Computed values

According to DFT-r2SCAN, orthorhombic Bi₂SeO₆ (Ccce) has a cell volume V (Z = 4) of 502.1 Å³.
According to DFT-HSE06, Li5PTe (P4/mmm) has a volume of the conventional unit cell (7 atoms) of 118.2 Å³.
At the vdW-DF-cx level, monoclinic AgAuPdSn (Pm) shows a cell volume V of 142.8 Å³, a number of atoms in the cell of 8 and a volume per atom of 17.85 Å³.
At the DFT-r2SCAN level, hexagonal Sc₆PtS₂ (P6̄2m) shows a unit cell volume of 171.4 Å³, a number of atoms in the cell of 9 and a volume per atom of 19.04 Å³.
According to vdW-DF3-opt2, tetragonal Cs₂PdH₂ (I4/mmm) has a unit cell volume of 257.9 Å³ and a number of formula units Z of 2.
According to DFT-PBEsol, tetragonal CeZnSbO (P4/nmm) has a unit cell volume of 156.9 Å³, a number of atoms in the cell of 8 and a volume per atom of 19.61 Å³.
At the DFT-r2SCAN level, Pu6P5Cl (C2/m) shows a unit cell volume of 566.6 Å³ and a number of atoms in the cell of 24.
At the DFT-r2SCAN level, orthorhombic ZnBe₂S₂Se (C222) shows a unit-cell volume of 188.3 Å³ and a number of formula units Z of 2.
At the DFT-PBE level, orthorhombic ScRhTe (Pnma) shows a unit cell volume of 237.2 Å³ and a number of atoms in the cell of 12.
At the DFT-r2SCAN level, hexagonal SrAuIn (P6̄m2) shows a cell volume of 82.98 Å³ and a number of formula units Z of 1.
According to SevenNet-l3i5 (machine-learned potential), PbSrPt2O6 (P-6m2) has a unit cell volume (10 atoms) of 151.0 Å³.
At the DFT-PBE level, trigonal ordered PbGe₀.₅Sn₀.₅ (P3m1) shows a volume of the conventional unit cell of 144.1 Å³ and a number of atoms in the cell of 4.